Simulation summary

When In2(SO4)3·5H2O (space group P-1) is calculated with r2SCAN+rVV10, the shear modulus is 17.9 GPa, the Young's modulus is 45.4 GPa, the ν is 0.27, the mass density is 3.00 g cm⁻³, the bulk modulus of elasticity is 32.6 GPa and the elastic anisotropy index Aᵁ is 0.48.
When SnCdCs2Te4 (space group I-42m) is calculated with r2SCAN+rVV10, the shear modulus is 10.8 GPa, the Young's modulus is 27.2 GPa, the ν is 0.26, the mass density is 5.39 g cm⁻³, the bulk modulus of elasticity is 18.7 GPa and the elastic anisotropy index Aᵁ is 0.46.
When Sr3Rh8B6 (space group Fmmm) is calculated with r2SCAN, the shear modulus is 92.7 GPa, the Young's modulus is 236 GPa, the ν is 0.27, the mass density is 8.05 g cm⁻³, the bulk modulus of elasticity is 173 GPa and the elastic anisotropy index Aᵁ is 0.11.
When PrB6 (space group Pm-3m) is calculated with r2SCAN, the shear modulus is 124 GPa, the Young's modulus is 304 GPa, the ν is 0.22, the mass density is 4.81 g cm⁻³, the bulk modulus of elasticity is 182 GPa and the elastic anisotropy index Aᵁ is 1.4. In experiments on it, the density is 4.84 g/cm³ (X-ray density).
When Y3Zn3Si2 (space group Cmcm) is calculated with r2SCAN, the shear modulus is 53.1 GPa, the Young's modulus is 131 GPa, the ν is 0.23, the mass density is 5.17 g cm⁻³, the bulk modulus of elasticity is 80.0 GPa and the elastic anisotropy index Aᵁ is 0.14.
When SrRu2As2 (space group I4/mmm) is calculated with r2SCAN, the shear modulus is 42.6 GPa, the Young's modulus is 109 GPa, the ν is 0.28, the mass density is 7.34 g cm⁻³, the bulk modulus of elasticity is 73.3 GPa and the elastic anisotropy index Aᵁ is 1.8.
We ran r2SCAN+rVV10 on GaZnCuAgSe4 (space group I-4) and found that its shear modulus is 18 GPa and its Young's modulus is 50 GPa.
When Mo6CsTe7 (space group R-3) is calculated with r2SCAN+rVV10, the shear modulus is 12.7 GPa, the Young's modulus is 34.0 GPa, the ν is 0.34, the mass density is 6.80 g cm⁻³, the bulk modulus of elasticity is 32.2 GPa and the elastic anisotropy index Aᵁ is 4.0.
We ran r2SCAN on Au3Sc4Ge (space group R-3m) and found that its shear modulus is 25.3 GPa, its Young's modulus is 70.2 GPa, its ν is 0.39, its mass density is 9.05 g cm⁻³ and its bulk modulus of elasticity is 103 GPa.
We ran r2SCAN on Mn2NaNS (space group P4mm) and found that its shear modulus is 25 GPa and its Young's modulus is 64 GPa.
We ran r2SCAN on SrBa3Sb2O9 (space group P-3m1) and found that its shear modulus is 67.0 GPa, its Young's modulus is 168 GPa, its ν is 0.26, its mass density is 6.41 g cm⁻³, its bulk modulus of elasticity is 114 GPa and its elastic anisotropy index Aᵁ is 0.24.
When Ga3CuTa2 (space group P63/mmc) is calculated with r2SCAN, the shear modulus is 111 GPa, the Young's modulus is 276 GPa, the ν is 0.25, the mass density is 12 g cm⁻³, the bulk modulus of elasticity is 182 GPa and the elastic anisotropy index Aᵁ is 0.02.
We ran r2SCAN+rVV10 on C4H5N3S (space group P-1) and found that its shear modulus is 5.3 GPa, its Young's modulus is 14.2 GPa, its ν is 0.33, its mass density is 1.57 g cm⁻³, its bulk modulus of elasticity is 12.2 GPa and its elastic anisotropy index Aᵁ is 7.4.
We ran r2SCAN on W2CuDyO8 (space group P-1) and found that its shear modulus is 50.4 GPa, its Young's modulus is 129 GPa, its ν is 0.28, its mass density is 7.78 g cm⁻³, its bulk modulus of elasticity is 86.7 GPa and its elastic anisotropy index Aᵁ is 1.4.
We ran r2SCAN on Au6Mg12Ba (space group R-3m) and found that its shear modulus is 18.7 GPa, its Young's modulus is 49.3 GPa, its ν is 0.32, its mass density is 6.28 g cm⁻³, its bulk modulus of elasticity is 45.1 GPa and its elastic anisotropy index Aᵁ is 1.1.
We ran r2SCAN+rVV10 on Cd2EuSb2 (space group P-3m1) and found that its shear modulus is 21.4 GPa, its Young's modulus is 55.6 GPa, its ν is 0.30, its mass density is 7.04 g cm⁻³, its bulk modulus of elasticity is 45.4 GPa and its elastic anisotropy index Aᵁ is 0.40.
We ran r2SCAN on NaCl-type NdS and found that its shear modulus is 41.3 GPa, its Young's modulus is 108 GPa, its ν is 0.31, its mass density is 6.15 g cm⁻³, its bulk modulus of elasticity is 92.8 GPa and its elastic anisotropy index Aᵁ is 3.8. In the lab, it shows a density of 6.36 g/cm³ (cubic).
When Sn2SeS3 (space group Pm) is calculated with r2SCAN+rVV10, the shear modulus is 21.7 GPa, the Young's modulus is 53.9 GPa, the ν is 0.24, the mass density is 4.77 g cm⁻³, the bulk modulus of elasticity is 24.5 GPa and the elastic anisotropy index Aᵁ is 5.0.
We ran r2SCAN on TaHf4C5 (space group R-3m) and found that its shear modulus is 209 GPa, its Young's modulus is 497 GPa, its ν is 0.19, its mass density is 13 g cm⁻³, its bulk modulus of elasticity is 264 GPa and its elastic anisotropy index Aᵁ is 0.02.
When Au5Ag2Pd5 (space group C2/m) is calculated with r2SCAN, the shear modulus is 39.9 GPa, the Young's modulus is 110 GPa, the ν is 0.38, the mass density is 14.7 g cm⁻³, the bulk modulus of elasticity is 156 GPa and the elastic anisotropy index Aᵁ is 1.4.
When Zn2La3 (space group I4/mmm) is calculated with r2SCAN, the shear modulus is 23.8 GPa, the Young's modulus is 59.3 GPa, the ν is 0.24, the mass density is 6.34 g cm⁻³, the bulk modulus of elasticity is 38.0 GPa and the elastic anisotropy index Aᵁ is 0.63.
When Be5Ni3Co (space group Cmmm) is calculated with r2SCAN, the shear modulus is 134 GPa and the Young's modulus is 327 GPa.
We ran r2SCAN on Al3CuCo2 (space group P4/mmm) and found that its shear modulus is 102 GPa and its Young's modulus is 253 GPa.
We ran r2SCAN+rVV10 on TlHP2O7 (space group P21/c) and found that its shear modulus is 24 GPa and its Young's modulus is 62 GPa.